Simulation summary

compound  space group  case  theory  remark  result
Sc₃FeAl₃Ge₂  P6̄2m  -  r2SCAN  -  electronic density of states at the Fermi level N(E_F) 0.16 per eV per atom
Sr₂NiAgAs₄  Amm2  -  r2SCAN  -  ε_2 at 3 eV excluding the intraband (Drude) term 8.3; ε_2 at 5 eV excluding the intraband (Drude) term 7.6
elpasolite Cs2NaLuCl6  Fm-3m  -  r²SCAN+rVV10  -  highest ν_NQR(Cl) 4.06 MHz
amorphous La₀.₈Mg₀.₁₂Sr₀.₀₈O₁.₂₇₈N₀.₀₈₂  -  -  r²SCAN+rVV10  a learned potential made the glass  harmonic heat capacity at 500 K 0.389 J/(g K); harmonic heat capacity at 600 K 0.396 J/(g K)
Rb₂Pd(NO₂)₂Cl₂  Cmce  -  HSE06  -  computed bandgap 3.21 eV
Hf₆AuAl₂  P6̄2m  -  r2SCAN  -  electronic density of states at the Fermi level N(E_F) 0.65 per eV per atom
Th2C3  I-43d  (110) surface  r2SCAN  -  surface formation energy 1.34 J m-2
BiMgInBr₆  P3̄1c  -  r²SCAN+rVV10  -  principal EFG component V_zz at the Br site -18.3 ×10²¹ V/m²; Br quadrupolar asymmetry parameter η_Q 0.88; Br quadrupolar coupling constant C_Q (absolute value) 137 MHz; highest ν_NQR(Br) 76.7 MHz
KNaS₂O₇  P1̄  -  r²SCAN+rVV10  -  G 15 GPa; Young's modulus E 39 GPa
Fr₄HgP₂  R3̄m  -  r²SCAN+rVV10 shifted to the HSE06 gap  -  long-wavelength limit of the optical refractive index n_∞ 2.43; high-frequency dielectric constant 5.90; RI at 589 nm 3.16; long-wavelength birefringence 0.361; 589 nm birefringence 0.417; direct absorption onset at α = 1 μm⁻¹ 2.05 eV
Na2BeSiO4  P21/c  Be on Si's site  r²SCAN with HSE06 band edges  further charges may be stable  full width at half maximum of the emission band at 300 K for hole capture at charge -2 0.69 eV
Ru₂RhAl₃  Cmmm  -  r2SCAN  -  formation enthalpy -0.89 eV/atom
HfS₂ (0001) [P3̄m1] on top of BaGeO₃ (001) [P2₁2₁2₁]  -  -  r²SCAN+rVV10  -  interfacial work of separation 0.290 J m-2; minimum atom–atom distance between film and substrate 3.00 angstrom; interface dipole barrier 0.256 eV
Ru2CuAl3  Cmmm  -  r2SCAN  -  G 109 GPa; Young's modulus E 274 GPa; Poisson ratio 0.26; crystallographic density D_x 7.32 g/cm³; incompressibility K 190 GPa; universal anisotropy index A^U 0.22
NiAs-type NiS  -  -  PBE  -  elastic constant C33 212 GPa; elastic constant C44 6.5 GPa; elastic constant C66 18.5 GPa
Na₂CO₃  C2/m  (101) surface, NaCO₂ termination above O, from the bulk band edges  HSE06  -  CBM depth below vacuum -0.15 eV
F-43m YNiSb(100) on Amm2 BaTiO3(100)  -  -  r²SCAN+rVV10 with HSE06 band edges  -  VBO (YNiSb relative to BaTiO₃) 3.42 eV; CBO (YNiSb relative to BaTiO₃) 0.30 eV
ZrPdPt₄  Cmcm  -  r2SCAN  -  principal EFG component V_zz at the Zr site 2.24 ×10²¹ V/m²; Zr quadrupolar asymmetry parameter η_Q 0.07; Zr quadrupolar coupling constant C_Q (absolute value) 9.54 MHz; highest ν_NQR(Zr) 2.86 MHz; principal EFG component V_zz at the Pd site -5.28 ×10²¹ V/m²
LaGeSbO₆  P312  -  r2SCAN  -  maximum directional lattice thermal conductivity at 300 K from the Boltzmann transport equation with r2SCAN 10.07 W/(m·K)
RbHoS₂ (101̄4) [R3̄m]/GaAs (110) [F4̄3m] heterojunction, fit 3  -  -  r²SCAN+rVV10 with HSE06 band edges  4f levels left out  VBO (RbHoS₂ relative to GaAs) -1.30 eV; CBO (RbHoS₂ relative to GaAs) 0.549 eV
ZnNiGaO₄  C2/c  at T = 600 K  r²SCAN+U  -  a-axis κ_ph within one 100 nm crystallite 6.5 W/(m·K); κ_L along b in a single 100 nm grain 6.1 W/(m·K); grain-interior phonon thermal conductivity parallel to c at 100 nm grain size 6.5 W/(m·K)
CaInGa₄  P6/mmm  -  r2SCAN  -  width of the photon-energy range with hyperbolic dispersion 0.00 eV; average interband dielectric loss factor ε″ over the 800–2500 nm band 72
Y₃Pd₂Al  P4/mmm  -  r2SCAN  -  bulk modulus K 82 GPa
HgNi₂S₃  P3̄m1  -  r2SCAN  -  average interband dielectric loss factor ε″ over the 800–2500 nm band 23